Simulation summary

| compound | symmetry | method | result |
|---|---|---|---|
| NaInSe2 | R-3m | r²SCAN+rVV10 | calculated least direct gap 1.73 eV |
| Au4Ga4Sn3 | Immm | r²SCAN | mean Bader charge (Au) -0.92 e; mean Bader charge (Ga) 0.48 e; mean Bader charge (Sn) 0.58 e |